Formula; Symmetry; Case; Method; Result
Sc-Rh-Pd-In compound Sc4Rh2PdIn; R-3m; -; r2SCAN meta-GGA; mean atomic volume 18.3 Å3/atom
InGa2P2Sb; Imm2; under biaxial strain of +1.5% in the (010) plane, other dimensions fixed; GGA-PBEsol; "mean density of states in a window of roughly ±0.2 eV centred on EF 0.021 states/eV per atom; strain energy 4.850 meV per atom; average in-plane stress (σxx + σyy)/2 (tensile > 0) 2.179 GPa"
Ba4FeRuO8 (barium iron ruthenium oxide); Cmmm; -; r²SCAN+U shifted to the HSE06 gap; "calculated offset of the absorption onset above the band gap 0.04 eV; direct absorption edge (α = 10 μm⁻¹) 2.66 eV; direct absorption coefficient at 589 nm 0.00 per μm; ideal solar cell efficiency for a 0.5 μm thick absorber with direct absorption only 15.8 %"
CaMn6GaGe5 (calcium manganese gallium germanide); P-6m2; (0001) facet; r2SCAN meta-GGA; E_surf 1.29 J/m2